According to r2SCAN meta-GGA, NaPdAg6 (space group Fm-3m, cubic) has a total magnetic moment of 0.00 μB/formula unit.
According to r2SCAN+rVV10, Mg6PdIn3 (space group P4/mmm, tetragonal) has a total spin moment per formula unit of 0.00 μB.